## Rb2LiGdH6 (Fm-3m)
PBEsol, at the ground state's structure results
estimated depth of the Ce³⁺ 5d level below the conduction band edge: 0.76 eV

## RhSi$_2$O(PO$_4$)$_3$ (P321)
r2SCAN meta-GGA results
refractive index n$_⊥$ for polarisation normal to c: 1.634
refractive index for light polarized along the c axis: 1.675

## Rb$_3$CmBr$_6$ (P2$_1$/c)
r2SCAN+rVV10 results
volume per atom: 38.5 Å³ per atom

## FeAl$_3$ (P4$_2$/mnm), (110) slab, no spin
r2SCAN meta-GGA results
remark: may be polar
surface energy σ: 2.03 J/m^2

## Al$_5$PSb$_4$ (I$\bar{4}$), -1.2% biaxial strain in the (001) plane
LAK results
strain energy: 2.581 meV/atom
direction-averaged in-plane stress σ$_{ip}$ (positive for tension): -1.233 GPa

## Fr2K3Cl5 (C2/m)
r2SCAN meta-GGA results
remark: without LO-TO splitting
top zone-centre optical mode: 187 cm-1

## NaLi$_2$BiBr$_6$ (R$\bar{3}$), +2.25% biaxial strain in the (0001) plane, other dimensions held
GGA-PBEsol results
computed E$_g$: 3.26 eV

## Al$_3$O$_3$N (Pnma), (100) slab, terminated by a half layer of AlON, with Al$_2$O$_2$, AlON and Al$_2$O$_2$ beneath, from the bulk band edges
HSE06 hybrid DFT results
surface IP: 7.98 eV

## Sc3Hf3FeAs2 (P-62m)
r2SCAN meta-GGA results
zz component of the Sc electric-field-gradient tensor in its principal axis system: -3.65 ×10²¹ V/m²
asymmetry parameter of the electric field gradient at Sc: 0.20
magnitude of C$_Q$(Sc): 19.4 MHz
maximum scandium nuclear quadrupole resonance (NQR) frequency: 4.14 MHz
zz component of the Hf electric-field-gradient tensor in its principal axis system: 8.39 ×10²¹ V/m²
asymmetry parameter of the electric field gradient at Hf: 0.25

## C16H11ClO2 (P-1)
HSE06 hybrid DFT results
computed minimum direct energy gap: 3.62 eV
computed band gap with SOC: 3.58 eV

## 4H-SiC, Si-site Be neighboring Si-site Ga
HSE06 hybrid DFT results
remark: Be_Si–Ga_Si(+1) may not be converged; at or just beyond a band edge in HSE06
(1+/0) CTL above the VBM: -0.08 eV
(1+/0) CTL below the CBM: 3.22 eV

## WMoCr (P4/nmm), (100) slab, 7.6 Å film
HSE06 hybrid DFT results
computed E$_g$: 0.00 eV

## BaIrP (P213), holes
r2SCAN+SOC results
remark: The undoped crystal's own electrons and holes change the coefficient by 10 μV/K or more up to 10²¹ per cm³ at 300 K, up to 10²¹ at 600 K and up to 10²¹ at 900 K, and the second set's often at heavier doping and lower temperature too. Those values, of which some even have their sign reversed, hang on the overlap, and on giving electrons and holes the same relaxation time. r2SCAN can close a real gap. HSE06 gives these bands no gap
peak τ-scaled power factor σS²/τ at 300 K: 0.023 ×10¹⁰ W/(m K² s)
peak τ-scaled power factor σS²/τ at 600 K: 0.37 ×10¹⁰ W/(m K² s)
peak τ-scaled power factor σS²/τ at 900 K: 0.99 ×10¹⁰ W/(m K² s)

## Pd2AuTe6 (P-31m), P-31m order with 67% unlike pairs
GGA-PBEsol results
computed E$_g$: 0.00 eV

## ZrPd6Pt2 (P42/mnm)
r2SCAN meta-GGA results
bare intraband plasma frequency ħω_p: 4.15 eV
lowest unscreened intraband plasma energy over electric-field directions: 3.83 eV
plasmonic figure of merit −ε′/ε″ at 633 nm: 0.18
solar absorptivity of the opaque material: 35 %
light transmittance τ$_v$ of a 10 nm layer: 21 %
hyperbolic bandwidth: 0.00 eV

## Hf$_2$(CN$_2$)N$_2$ (P$\bar{3}$m1), interstitial N
DD-RSH-CAM results
remark: further charges may be stable
(0/1−) CTL above the VBM: 1.51 eV
(0/1−) CTL below the CBM: 2.48 eV
(1−/2−) CTL above the VBM: 2.59 eV
(1−/2−) CTL below the CBM: 1.40 eV
(2−/3−) CTL above the VBM: 2.94 eV
(2−/3−) CTL below the CBM: 1.04 eV

## monoclinic C6H8AuN3 (C2/m)
r2SCAN+rVV10 results
ΔE$_f$: 0.01 eV/atom

## Cr3Ni (Pm-3n)
r2SCAN meta-GGA results
net spin moment: 0.00 μB/atom

## RbAuSe$_2$ (P4/mbm)
WC results
computed E$_g$: 0.76 eV

## CaPtFeSi$_2$ (I$\bar{4}$m2)
PET-OMat-S (machine-learned potential) results
G$_{Hill}$: 73.56 GPa
Hill Young's modulus E$_H$: 184.4 GPa
elastic stiffness c11: 222.1 GPa
elastic stiffness c12: 80.16 GPa
elastic stiffness c13: 81.13 GPa
elastic stiffness c33: 194.1 GPa

## La$_2$As$_4$O$_9$ (P$\bar{1}$)
r2SCAN meta-GGA results
strongest IR peak position: 605 cm-1
intensity of the strongest IR band: 1482 km/mol
combined IR intensity of all vibrational modes: 10912 km/mol
highest infrared-active longitudinal optical mode frequency: 832 cm-1

## Ca4N2ClI (P-6m2), at 4 GPa
MACE-MPA-0+D3(BJ) (machine-learned potential) results
remark: without LO-TO splitting
top zone-centre optical mode: 458 cm-1

## Mg$_9$InSn$_2$ (P4/mmm)
r2SCAN meta-GGA results
absorptive part of the interband relative permittivity at 0.5 eV: 45
absorptive part of the interband relative permittivity at 0.75 eV: 19
absorptive part of the interband relative permittivity at 1 eV: 26
absorptive part of the interband relative permittivity at 1.25 eV: 45
absorptive part of the interband relative permittivity at 1.5 eV: 32
absorptive part of the interband relative permittivity at 2 eV: 36

## LiYPtSi (F$\bar{4}$3m)
DFT-LDA results
incompressibility: 123 GPa